First-principles data

Cu2Zr3Si4 [C2/m] was studied in r²SCAN (remark: metallic, and in good metals electrons carry most of the heat), where its ratio of bulk to shear moduli (K/G) equals 1.77, its longitudinal sound velocity vL equals 6.62 km s⁻¹, its transverse elastic wave velocity vt equals 3.76 km s⁻¹, its mean sound speed equals 4.18 km s⁻¹, its Debye temperature θD equals 497 K and its minimum lattice thermal conductivity equals 1.3 W/(m K).

Au4Pd3Ti [Immm] was studied in r²SCAN (remark: metallic, and in good metals electrons carry most of the heat), where its ratio of bulk to shear moduli (K/G) equals 3.51, its longitudinal sound velocity vL equals 3.95 km s⁻¹, its transverse elastic wave velocity vt equals 1.80 km s⁻¹, its mean sound speed equals 2.02 km s⁻¹, its Debye temperature θD equals 238 K and its minimum lattice thermal conductivity equals 0.66 W/(m K).

ordered Nb2W0.5Mo2.5 [P4/mmm] was studied in r²SCAN (remark: metallic, and in good metals electrons carry most of the heat), where its ratio of bulk to shear moduli (K/G) equals 2.63, its longitudinal sound velocity vL equals 5.87 km s⁻¹, its transverse elastic wave velocity vt equals 2.95 km s⁻¹, its mean sound speed equals 3.31 km s⁻¹, its Debye temperature θD equals 387 K and its minimum lattice thermal conductivity equals 1.0 W/(m K).

SnCdCu2Se2S2 [Fmm2] was studied in r²SCAN, where its ratio of bulk to shear moduli (K/G) equals 2.79, its longitudinal sound velocity vL equals 4.29 km s⁻¹, its transverse elastic wave velocity vt equals 2.11 km s⁻¹, its mean sound speed equals 2.37 km s⁻¹, its Debye temperature θD equals 249 K and its minimum lattice thermal conductivity equals 0.59 W/(m K).

PtNiZr [Cmcm] was studied in r²SCAN (remark: metallic, and in good metals electrons carry most of the heat), where its ratio of bulk to shear moduli (K/G) equals 2.92, its longitudinal sound velocity vL equals 4.85 km s⁻¹, its transverse elastic wave velocity vt equals 2.35 km s⁻¹, its mean sound speed equals 2.64 km s⁻¹, its Debye temperature θD equals 314 K and its minimum lattice thermal conductivity equals 0.85 W/(m K).

Fe3Tb4B6 [C2/m] was studied in r²SCAN (remark: metallic, and in good metals electrons carry most of the heat), where its ratio of bulk to shear moduli (K/G) equals 2.52, its longitudinal sound velocity vL equals 4.41 km s⁻¹, its transverse elastic wave velocity vt equals 2.25 km s⁻¹, its mean sound speed equals 2.52 km s⁻¹, its Debye temperature θD equals 312 K and its minimum lattice thermal conductivity equals 0.86 W/(m K).

antiperovskite TlY3C was studied in r²SCAN (remark: metallic, and in good metals electrons carry most of the heat), where its ratio of bulk to shear moduli (K/G) equals 1.18, its longitudinal sound velocity vL equals 5.12 km s⁻¹, its transverse elastic wave velocity vt equals 3.23 km s⁻¹, its mean sound speed equals 3.55 km s⁻¹, its Debye temperature θD equals 368 K and its minimum lattice thermal conductivity equals 0.78 W/(m K).

Ga2AuSc3 [P4/mmm] was studied in r²SCAN (remark: metallic, and in good metals electrons carry most of the heat), where its ratio of bulk to shear moduli (K/G) equals 2.45, its longitudinal sound velocity vL equals 4.56 km s⁻¹, its transverse elastic wave velocity vt equals 2.35 km s⁻¹, its mean sound speed equals 2.63 km s⁻¹, its Debye temperature θD equals 293 K and its minimum lattice thermal conductivity equals 0.72 W/(m K).

Within r²SCAN, Ni4As3Se5 [R3] (remark: metallic, and in good metals electrons carry most of the heat) is found to have a ratio of bulk to shear moduli (K/G) of 1.66, a longitudinal sound velocity vL of 4.82 km s⁻¹, a transverse elastic wave velocity vt of 2.79 km s⁻¹, a mean sound speed of 3.10 km s⁻¹, a Debye temperature θD of 359 K and a minimum lattice thermal conductivity of 0.88 W/(m K).

Within r²SCAN, Al20Ti2Pr [Fd-3m] (remark: metallic, and in good metals electrons carry most of the heat) is found to have a ratio of bulk to shear moduli (K/G) of 1.46, a longitudinal sound velocity vL of 7.37 km s⁻¹, a transverse elastic wave velocity vt of 4.41 km s⁻¹, a mean sound speed of 4.88 km s⁻¹, a Debye temperature θD of 564 K and a minimum lattice thermal conductivity of 1.4 W/(m K).